DFT results

ScInN2 [R-3m] | r2SCAN+rVV10 | D_calc 6.54 g/cm^3 | E_hull (compound itself excluded from the hull) 101 meV atom⁻¹ | cohesion energy 5.21 eV per atom
LiSbS2 [C2/c], holes | HSE06 + spin-orbit coupling | Seebeck coefficient at 900 K and a carrier concentration of 1e+18 cm⁻³ 443 uV/K | Seebeck coefficient at 900 K and a carrier concentration of 1e+19 cm⁻³ 302 uV/K | Seebeck coefficient at 900 K and a carrier concentration of 1e+20 cm⁻³ 137 uV/K